Simulation summary

(001) Ba2VS4 surface in P21/m, monoclinic, terminated by Ba over S, from the bulk band edges; r2SCAN+rVV10; E_vac − E_CBM: 2.66 eV
(001) Li2O surface in P42/mnm, tetragonal, slab thickness = 12.2 Å; DFT-HSE06; E_vac − E_CBM: 1.36 eV
Sn3GeS4Se4, ultrathin sheet; optPBE-vdW; E_vac − E_CBM: 5.60 eV
(11-20) NaBS2 surface in R-3c, rhombohedral, terminated by Na (out of Na2S) over NaS (out of Na2S) and S, from the bulk band edges; DFT-r2SCAN; E_vac − E_CBM: 1.69 eV
(101) AgZn2InS4 surface in I-42m, tetragonal, terminated by half a layer of Ag over S, from the bulk band edges; DFT-HSE06; E_vac − E_CBM: 4.27 eV
(001) Ag2Pd(SO4)2 surface in P-1, triclinic, terminated by O over AgO, from the bulk band edges; DFT-HSE06; E_vac − E_CBM: 4.20 eV
(001) RhVO4 surface in Cmcm, orthorhombic, terminated by half a layer of Rh over O, from the bulk band edges; DFT-r2SCAN; E_vac − E_CBM: 4.91 eV
(011) TlPbI3 surface in Cmcm, orthorhombic, terminated by I over I and I, from the bulk band edges; r2SCAN+rVV10; E_vac − E_CBM: 3.93 eV
(100) Y3Au3Sb4 surface in I-43d, cubic, terminated by 2 Sb over Y2Au2, from the bulk band edges; DFT-r2SCAN; E_vac − E_CBM: 3.92 eV
θ-Al2O3 in C2/m, (001) surface, 10.9 Å film; revTPSS; E_vac − E_CBM: 3.54 eV [observed: Al2O3 (phase not stated): surface electron affinity 1.92 eV]
SrSn2Se3 in Immm, (001) surface, ending in SnSe over SrSe, from the bulk band edges; DFT-HSE06; E_vac − E_CBM: 4.38 eV
(11-20) alpha-Fe2O3 surface, slab thickness = 4.7 Å; DFT-r2SCAN; E_vac − E_CBM: 5.52 eV [observed: Fe2O3 (α, R-3c): surface electron affinity 4.5 eV]
(100) Mg3HgTe4 surface in P-43m, cubic, terminated by half a layer of Mg over 2 Te, from the bulk band edges; r2SCAN+rVV10; E_vac − E_CBM: 4.95 eV
LaC6N9 in Cmcm, (010) surface, ending in N over 2 C, from the bulk band edges; DFT-HSE06; E_vac − E_CBM: 2.71 eV
LiC2HO2 in P-1, (010) surface, 4.7 Å film; DFT-PBEsol; E_vac − E_CBM: 3.42 eV
Na3In(PO4)2 in C2/m, (100) surface, ending in half a plane of O over Na, from the bulk band edges; DFT-r2SCAN; E_vac − E_CBM: 3.04 eV